{"formula": "Al₆Ga₂N₆AsP", "sg": "Cm", "case": "+1% uniaxial strain along [100]", "xc": "r2SCAN", "volume per atom [A^3/atom]": 13}
{"formula": "Dy4Ni2InGe4", "sg": "C2/m", "xc": "r2SCAN", "mean Dy Bader volume [Å^3]": 17.1, "mean Ni Bader volume [Å^3]": 15.4, "mean In Bader volume [Å^3]": 27.4, "mean Ge Bader volume [Å^3]": 22.4}
{"formula": "Al-for-Ge/Si substitution at the CoSi₂(001)/Si₀.₅Ge₀.₅(001) heterointerface", "case": "1.62×10¹⁴ per cm²", "xc": "HSE06", "remark": "an idealized interface; the same calculation in r2SCAN failed its lab check", "change in the conduction-band Schottky barrier with dopant segregation (doped − undoped) [eV]": 0.18}
{"formula": "Ru7Sn3", "sg": "C2/m", "xc": "HSE06", "calculated band gap [eV]": 0.0}
{"formula": "Au₈Cu₂Ge", "sg": "Immm", "xc": "r2SCAN", "copper electric field gradient (V_zz) [×10²¹ V/m²]": 0.27, "EFG asymmetry (Cu)": 0.68, "Cu quadrupolar coupling magnitude [MHz]": 1.41, "highest Cu NQR frequency [MHz]": 0.759, "germanium electric field gradient (V_zz) [×10²¹ V/m²]": 3.34}
{"formula": "Zn(HSeO3)2·2H2O", "sg": "P21/c", "xc": "r2SCAN+rVV10", "B/G": 1.58, "longitudinal sound velocity v_L [km s⁻¹]": 3.76, "transverse acoustic velocity [km s⁻¹]": 2.20, "average acoustic velocity [km s⁻¹]": 2.44, "θ_D [K]": 336, "minimum lattice thermal conductivity κ_min [W/mK]": 0.97}
{"formula": "CoNi5Ir6", "sg": "Immm", "xc": "r2SCAN + SOC", "MCA constant [MJ/m³]": 0.60, "magnetocrystalline anisotropy (MCA) [meV per magnetic atom]": 0.14, "spin magnetization [T]": 0.14}
{"formula": "NbTa₅", "sg": "Cmmm", "xc": "r2SCAN", "unscreened intraband plasma energy [eV]": 7.80, "minimum principal-axis bare plasma energy ħω_p,min [eV]": 7.45, "lowest plasmon frequency [eV]": 21.68, "LSPR quality factor −ε′/ε″ (λ = 633 nm)": 0.56, "solar absorptivity of the opaque material [%]": 32, "visible light transmission (VLT) through a 10 nm film [%]": 42}